First-principles data

With MACE-MPA-0 (machine-learned potential), we obtain for V2CrAu [#123] (remark: doubtful: it relaxed to a cell whose proportions differ from the given one's by over 8%) a conventional cell volume (Z = 1) of 56.30 Å³.
Calculations on Ba3PdAs4 [Immm] with PBEsol yield a conventional cell volume of 470.5 Å³ and a number of atoms in the cell of 16.
Calculations on Zr5Co4Ni [#12] with r²SCAN yield a conventional cell volume (Z = 4) of 655.6 Å³.
Calculations on Rb2AuAlF6 [#225] with PBEsol yield a conventional cell volume of 627.9 Å³ and a number of atoms in the cell of 40.
Calculations on CrCl2 [Pnn2] with optB88-vdW yield a conventional cell volume (6 atoms) of 132.3 Å³.
Calculations on C26H17F2NO4 [#2] with SevenNet-0+D3(BJ) (machine-learned potential) (remark: doubtful: the cell isn't fully relaxed) yield a conventional cell volume of 944.4 Å³ and a number of formula units Z of 2.
With r²SCAN, we obtain for Mg2PN3 [#36] a conventional cell volume (Z = 4) of 258.7 Å³.
Calculations on rock salt lanthanum monoselenide [#225] with SCAN yield a conventional cell volume (Z = 4) of 226.4 Å³.
With PBEsol, we obtain for Na6Zn5Mo11N22 [P3m1] a conventional cell volume (Z = 1) of 466.0 Å³.
With PET-OMAD-S (machine-learned potential), we obtain for V2TlS2 [#139] a conventional cell volume (Z = 2) of 185.4 Å³.
With r²SCAN, we obtain for BaMgAu2 [#166] a conventional cell volume (hexagonal axes) of 323.6 Å³ and a number of formula units Z of 3.
Calculations on Ca2AuO3 [C2/m] with r²SCAN yield a conventional cell volume of 166.3 Å³ and a number of formula units Z of 2.
Calculations on Pt7Ir [#225] with PBEsol yield a conventional cell volume (Z = 4) of 476.7 Å³.
Calculations on ordered Mg0.25Zn0.75Se [#115] with PBEsol+U yield a conventional cell volume of 186.5 Å³ and a number of atoms in the cell of 8.
Calculations on Rh7Ga [#225] with HSE06 yield a conventional cell volume of 432.7 Å³ and a number of formula units Z of 4.
Calculations on Mo2TcC [#166] with r²SCAN yield a conventional cell volume (hexagonal axes) of 156.0 Å³, a number of atoms in the cell of 12 and a volume per atom of 13.00 Å³.
With PET-OMat-S (machine-learned potential), we obtain for NbMo2Si6 [#21] a conventional cell volume (Z = 2) of 250.6 Å³.
With PBEsol, we obtain for Pd6Ge2S [#189] a conventional cell volume of 130.4 Å³ and a number of atoms in the cell of 9.
With PBE, we obtain for bismuth-V a conventional cell volume of 63.07 Å³, a number of atoms in the cell of 2 and a volume per atom of 31.54 Å³.
Calculations on Ca2NdIn [#225] with MACE-MPA-0 (machine-learned potential) yield a conventional cell volume (16 atoms) of 499.5 Å³.
Calculations on Co5Ga [#65] with r²SCAN yield a conventional cell volume of 136.2 Å³ and a number of formula units Z of 2.
Calculations on ZnHgSSe [#9] with LDA yield a conventional cell volume of 372.3 Å³ and a number of formula units Z of 4.
Calculations on KAuZn2 [#166] with LDA yield a conventional cell volume (hexagonal axes) of 287.5 Å³ and a number of atoms in the cell of 12.
With HSE06, we obtain for AgY2Sc [#123] a conventional cell volume of 107.9 Å³ and a number of formula units Z of 1.
Calculations on MnRu2Co [#139] with PBEsol (remark: not the ground state) yield a conventional cell volume (8 atoms) of 95.28 Å³.
Calculations on Ag3Ga [#221] with PBEsol yield a conventional cell volume of 65.50 Å³, a number of formula units Z of 1 and a volume per atom of 16.37 Å³.
With PBEsol, we obtain for MgCdTe2 [#160] a conventional cell volume (hexagonal axes) of 405.6 Å³ and a number of formula units Z of 3.
Calculations on ZrCrN2 [#187] with SevenNet-0 (machine-learned potential) yield a conventional cell volume (Z = 1) of 42.86 Å³.
With PBEsol, we obtain for Ti3Mo5 [P4mm] a conventional cell volume (Z = 1) of 124.0 Å³.
With PET-OMat-S (machine-learned potential), we obtain for AgCu4PdSn2 [#160] a conventional cell volume (hexagonal axes, 24 atoms) of 379.2 Å³.
With r²SCAN+rVV10, we obtain for C28H32NiP2S2 [P-1] a conventional cell volume (65 atoms) of 632.5 Å³.
Calculations on Sr2PdAlO6 [#166] with r²SCAN yield a conventional cell volume (hexagonal axes, 60 atoms) of 727.8 Å³.